formula  symmetry  system  measured  functional  result
LiSi2O3N  Pca2_1  temperature: 300  -  Boltzmann equation in PET-MAD, on a structure that the potential relaxed and DFT didn't  average lattice thermal conductivity at 300 K from the Boltzmann transport equation with a machine-learned potential 16.86 W/(m K); average lattice thermal conductivity without isotope scattering at 300 K from the Boltzmann transport equation with a machine-learned interatomic potential 17.07 W/(m K); MLIP-BTE average phonon linewidth normalized by frequency at 300 K 0.7 %; off-diagonal fraction κOD/κL at 300 K (phonon Boltzmann transport, MLFF) 3 %; four-phonon scattering fraction for heat-carrying phonons at 300 K (BTE, MLIP) 5 %; phonon mean-free-path at a normalised accumulated thermal conductivity of 0.5 at 300 K (Peierls–Boltzmann equation, ML interatomic potential) 73.0 nm
HfO2  Pbcn  temperature: 300  HfO2 (phase not stated): thermal conductivity = 1.14 W/(m K) (298 to 698 K)  Boltzmann equation in PET-MAD (on a structure that the potential relaxed and DFT didn't)  average lattice thermal conductivity at 300 K from the Boltzmann transport equation with a machine-learned potential 12.30 W/(m K); κph at 300 K along the most thermally conductive direction, from the BTE using a machine learning potential (MLP) 14.00 W/(m K); phonon thermal conductivity κph in the direction where it is lowest, from the Boltzmann equation with an ML potential at 300 K 9.10 W/(m K); ratio of maximum to minimum directional lattice thermal conductivity at 300 K from the Boltzmann transport equation with a machine learning interatomic potential 1.54; average lattice thermal conductivity without isotope scattering at 300 K from the Boltzmann transport equation with a machine-learned interatomic potential 12.40 W/(m K); MLIP-BTE average phonon linewidth normalized by frequency at 300 K 1.4 %
YTlSe2  R-3m  temperature: 300  -  Boltzmann equation in PET-MAD, on a structure that the potential relaxed and DFT didn't  average lattice thermal conductivity at 300 K from the Boltzmann transport equation with a machine-learned potential 1.46 W/(m K); κph at 300 K along the most thermally conductive direction, from the BTE using a machine learning potential (MLP) 1.69 W/(m K); phonon thermal conductivity κph in the direction where it is lowest, from the Boltzmann equation with an ML potential at 300 K 1.00 W/(m K); ratio of maximum to minimum directional lattice thermal conductivity at 300 K from the Boltzmann transport equation with a machine learning interatomic potential 1.69; average lattice thermal conductivity without isotope scattering at 300 K from the Boltzmann transport equation with a machine-learned interatomic potential 1.47 W/(m K); MLIP-BTE average phonon linewidth normalized by frequency at 300 K 3.8 %
Na3Bi5In4O18  P3  temperature: 300  -  Boltzmann equation in PET-MAD, on a structure that the potential relaxed and DFT didn't  average lattice thermal conductivity at 300 K from the Boltzmann transport equation with a machine-learned potential 2.77 W/(m K); average lattice thermal conductivity without isotope scattering at 300 K from the Boltzmann transport equation with a machine-learned interatomic potential 2.77 W/(m K); MLIP-BTE average phonon linewidth normalized by frequency at 300 K 3.1 %; off-diagonal fraction κOD/κL at 300 K (phonon Boltzmann transport, MLFF) 15 %; phonon mean-free-path at a normalised accumulated thermal conductivity of 0.5 at 300 K (Peierls–Boltzmann equation, ML interatomic potential) 44.8 nm
CuLi2Sb  F-43m  temperature: 300  -  Boltzmann equation in PET-OMAD (on a structure that the potential relaxed and DFT didn't)  average lattice thermal conductivity at 300 K from the Boltzmann transport equation with a machine-learned potential 3.10 W/(m K); κph at 300 K along the most thermally conductive direction, from the BTE using a machine learning potential (MLP) 3.10 W/(m K); phonon thermal conductivity κph in the direction where it is lowest, from the Boltzmann equation with an ML potential at 300 K 3.10 W/(m K); ratio of maximum to minimum directional lattice thermal conductivity at 300 K from the Boltzmann transport equation with a machine learning interatomic potential 1.00; average lattice thermal conductivity without isotope scattering at 300 K from the Boltzmann transport equation with a machine-learned interatomic potential 3.10 W/(m K); MLIP-BTE average phonon linewidth normalized by frequency at 300 K 3.9 %
Hg2CaS2Br2  I2_12_12_1  temperature: 300  -  Boltzmann equation in PET-MAD, on a structure that the potential relaxed and DFT didn't  average lattice thermal conductivity at 300 K from the Boltzmann transport equation with a machine-learned potential 0.56 W/(m K); κph at 300 K along the most thermally conductive direction, from the BTE using a machine learning potential (MLP) 0.83 W/(m K); phonon thermal conductivity κph in the direction where it is lowest, from the Boltzmann equation with an ML potential at 300 K 0.43 W/(m K); ratio of maximum to minimum directional lattice thermal conductivity at 300 K from the Boltzmann transport equation with a machine learning interatomic potential 1.94; average lattice thermal conductivity without isotope scattering at 300 K from the Boltzmann transport equation with a machine-learned interatomic potential 0.57 W/(m K); MLIP-BTE average phonon linewidth normalized by frequency at 300 K 2.6 %
NbS2F2  P-1  temperature: 300  -  Boltzmann equation in PET-MAD, on a structure that the potential relaxed and DFT didn't  average lattice thermal conductivity at 300 K from the Boltzmann transport equation with a machine-learned potential 10.83 W/(m K); average lattice thermal conductivity without isotope scattering at 300 K from the Boltzmann transport equation with a machine-learned interatomic potential 10.85 W/(m K); MLIP-BTE average phonon linewidth normalized by frequency at 300 K 1.3 %; off-diagonal fraction κOD/κL at 300 K (phonon Boltzmann transport, MLFF) 1 %; four-phonon scattering fraction for heat-carrying phonons at 300 K (BTE, MLIP) 6 %; phonon mean-free-path at a normalised accumulated thermal conductivity of 0.5 at 300 K (Peierls–Boltzmann equation, ML interatomic potential) 52.4 nm
ThSi2As4  Cccm  temperature: 300, grain: 50  -  Boltzmann equation in PET-MAD, on a structure that the potential relaxed and DFT didn't  average lattice thermal conductivity at 300 K from the Boltzmann transport equation with a machine-learned potential 5.84 W/(m K); κph at 300 K along the most thermally conductive direction, from the BTE using a machine learning potential (MLP) 5.95 W/(m K); phonon thermal conductivity κph in the direction where it is lowest, from the Boltzmann equation with an ML potential at 300 K 5.67 W/(m K); ratio of maximum to minimum directional lattice thermal conductivity at 300 K from the Boltzmann transport equation with a machine learning interatomic potential 1.05; average lattice thermal conductivity without isotope scattering at 300 K from the Boltzmann transport equation with a machine-learned interatomic potential 5.86 W/(m K); MLIP-BTE average phonon linewidth normalized by frequency at 300 K 0.8 %
VO5As  P4/n  temperature: 300  -  Boltzmann equation in PET-MAD, on a structure that the potential relaxed and DFT didn't  average lattice thermal conductivity at 300 K from the Boltzmann transport equation with a machine-learned potential 7.04 W/(m K); κph at 300 K along the most thermally conductive direction, from the BTE using a machine learning potential (MLP) 9.68 W/(m K); phonon thermal conductivity κph in the direction where it is lowest, from the Boltzmann equation with an ML potential at 300 K 1.77 W/(m K); ratio of maximum to minimum directional lattice thermal conductivity at 300 K from the Boltzmann transport equation with a machine learning interatomic potential 5.46; average lattice thermal conductivity without isotope scattering at 300 K from the Boltzmann transport equation with a machine-learned interatomic potential 7.06 W/(m K); MLIP-BTE average phonon linewidth normalized by frequency at 300 K 1.8 %
TiZn2GeN4  I-4  temperature: 300  -  Boltzmann equation in PET-MAD, on a structure that the potential relaxed and DFT didn't  average lattice thermal conductivity at 300 K from the Boltzmann transport equation with a machine-learned potential 44.45 W/(m K); κph at 300 K along the most thermally conductive direction, from the BTE using a machine learning potential (MLP) 45.39 W/(m K); phonon thermal conductivity κph in the direction where it is lowest, from the Boltzmann equation with an ML potential at 300 K 43.98 W/(m K); ratio of maximum to minimum directional lattice thermal conductivity at 300 K from the Boltzmann transport equation with a machine learning interatomic potential 1.03; average lattice thermal conductivity without isotope scattering at 300 K from the Boltzmann transport equation with a machine-learned interatomic potential 47.46 W/(m K); MLIP-BTE average phonon linewidth normalized by frequency at 300 K 0.8 %
CaNaSb  Pnma  temperature: 300  -  Boltzmann equation in PET-MAD (on a structure that the potential relaxed and DFT didn't)  average lattice thermal conductivity at 300 K from the Boltzmann transport equation with a machine-learned potential 1.90 W/(m K); κph at 300 K along the most thermally conductive direction, from the BTE using a machine learning potential (MLP) 2.00 W/(m K); phonon thermal conductivity κph in the direction where it is lowest, from the Boltzmann equation with an ML potential at 300 K 1.80 W/(m K); ratio of maximum to minimum directional lattice thermal conductivity at 300 K from the Boltzmann transport equation with a machine learning interatomic potential 1.13; average lattice thermal conductivity without isotope scattering at 300 K from the Boltzmann transport equation with a machine-learned interatomic potential 1.90 W/(m K); MLIP-BTE average phonon linewidth normalized by frequency at 300 K 1.9 %
RbSrBiO3  P63  temperature: 300  -  Boltzmann equation in PET-MAD, on a structure that the potential relaxed and DFT didn't  average lattice thermal conductivity at 300 K from the Boltzmann transport equation with a machine-learned potential 1.31 W/(m K); κph at 300 K along the most thermally conductive direction, from the BTE using a machine learning potential (MLP) 1.56 W/(m K); phonon thermal conductivity κph in the direction where it is lowest, from the Boltzmann equation with an ML potential at 300 K 1.18 W/(m K); ratio of maximum to minimum directional lattice thermal conductivity at 300 K from the Boltzmann transport equation with a machine learning interatomic potential 1.33; average lattice thermal conductivity without isotope scattering at 300 K from the Boltzmann transport equation with a machine-learned interatomic potential 1.31 W/(m K); MLIP-BTE average phonon linewidth normalized by frequency at 300 K 5.5 %